cubic NaSrHg2 (Fm-3m, #225) by LDA => unit cell volume (16 atoms) 398.4 Å³, volume per atom 24.90 Å³
rhombohedral CePa2O7 (R-3m, #166) by HSE06 => unit-cell volume (hexagonal axes) 399.0 Å³, number of formula units Z 3
tetragonal Co2PdInSe4 (P-42m, #111) by r2SCAN => volume of the unit cell (Z = 1) 185.2 Å³
rhombohedral ordered Ga0.25Al0.75As (R3m, #160) by LDA => cell volume (hexagonal axes, 24 atoms) 537.7 Å³, volume per atom 22.40 Å³